{"compound": "SnCdAg₂Te₄", "space_group": "I4̄2m", "method": "r2SCAN", "lattice contribution to the thermal conductivity at 300 K, maximized over direction (Boltzmann equation, r2SCAN functional) [W/(m·K)]": 1.34}
{"compound": "Be₄B₆O₁₃", "space_group": "I4̄3m", "system": "temperature: 300", "method": "r2SCAN", "lattice contribution to the thermal conductivity at 300 K, maximized over direction (Boltzmann equation, r2SCAN functional) [W/(m·K)]": 12.27, "fractional four-phonon contribution to the inverse lifetime of heat-carrying phonons at 300 K from Boltzmann transport theory at the r2SCAN level [%]": 11.5, "κ-weighted median phonon MFP (r2SCAN, BTE, 300 K) [nm]": 16.4, "lattice thermal conductivity κa at 300 K from r2SCAN BTE calculations [W/(m·K)]": 12.27, "phonon thermal conductivity along b at 300 K from r²SCAN Boltzmann transport calculations [W/(m·K)]": 12.27, "κL,c(300 K) from DFT (r2SCAN) + phonon BTE [W/(m·K)]": 12.27}
{"compound": "BaSe₂ (barium diselenide)", "space_group": "C222₁", "system": "temperature: 300", "method": "r²SCAN+rVV10", "lattice contribution to the thermal conductivity at 300 K, maximized over direction (Boltzmann equation, r2SCAN functional) [W/(m·K)]": 1.52, "direction-averaged phonon thermal conductivity of the isotopically pure crystal at 300 K from the Boltzmann transport equation with r2SCAN [W/(m·K)]": 1.33, "fractional four-phonon contribution to the inverse lifetime of heat-carrying phonons at 300 K from Boltzmann transport theory at the r2SCAN level [%]": 11.3, "κ-weighted median phonon MFP (r2SCAN, BTE, 300 K) [nm]": 15.1, "lattice thermal conductivity κa at 300 K from r2SCAN BTE calculations [W/(m·K)]": 1.19, "phonon thermal conductivity along b at 300 K from r²SCAN Boltzmann transport calculations [W/(m·K)]": 1.26}
{"compound": "Zn₂CdRb₂GeTe₆", "space_group": "C2/c", "system": "temperature: 300", "method": "r2SCAN", "lattice contribution to the thermal conductivity at 300 K, maximized over direction (Boltzmann equation, r2SCAN functional) [W/(m·K)]": 0.35, "direction-averaged phonon thermal conductivity of the isotopically pure crystal at 300 K from the Boltzmann transport equation with r2SCAN [W/(m·K)]": 0.30, "fractional four-phonon contribution to the inverse lifetime of heat-carrying phonons at 300 K from Boltzmann transport theory at the r2SCAN level [%]": 23.1, "κ-weighted median phonon MFP (r2SCAN, BTE, 300 K) [nm]": 8.1, "lattice thermal conductivity κa at 300 K from r2SCAN BTE calculations [W/(m·K)]": 0.35, "phonon thermal conductivity along b at 300 K from r²SCAN Boltzmann transport calculations [W/(m·K)]": 0.34}